DFT results

We ran LAK on Ba2MgSe3 (Immm, no. 71) and found that its conventional cell volume is 387.2 Å³ and its number of atoms in the cell is 12.

When In2Ga2P3As (Pm) is calculated with DFT (PBEsol), the conventional cell volume is 186.9 Å³, the number of formula units Z is 1 and the volume per atom is 23.36 Å³.

When HgPbSe (P3m1) is calculated with OFR2, the conventional cell volume is 87.41 Å³ and the number of formula units Z is 1.

We ran DFT (PBEsol) on La2AlPb (Amm2, no. 38) and found that its conventional cell volume is 243.6 Å³ and its number of formula units Z is 2.

When Cu2GaBi (P-6m2, no. 187) is calculated with SevenNet-l3i5 (machine-learned potential), the conventional cell volume (Z = 1) is 75.91 Å³.

When MgCu2SiS2Se2 (Fmm2, no. 42) is calculated with DFT-LDA, the conventional cell volume (32 atoms) is 614.8 Å³.

When RhPb2 (Cmce, no. 64) is calculated with MACE-MPA-0 (machine-learned potential), the conventional cell volume is 570.1 Å³ and the number of formula units Z is 8.

We ran r²SCAN+rVV10 on Au2CSe (Pc) and found that its conventional cell volume is 854.4 Å³ and its number of formula units Z is 12.

We ran vdW-DF3-opt2 on CaCu2Al (R-3m, no. 166) and found that its conventional cell volume (hexagonal axes) is 225.0 Å³ and its number of formula units Z is 3.

When Cs2KSb2 (C2/c) is calculated with r²SCAN+rVV10, the conventional cell volume is 954.6 Å³, the number of atoms in the cell is 20 and the volume per atom is 47.73 Å³.

We ran DFT (PBEsol) on NiTiO3 (R3, no. 146) (remark: doubtful: the cell isn't fully relaxed) and found that its conventional cell volume (hexagonal axes) is 587.9 Å³, its number of atoms in the cell is 60 and its volume per atom is 9.799 Å³.

When La3HgO2 (C2/m) is calculated with DFT (r2SCAN), the conventional cell volume (24 atoms) is 662.2 Å³.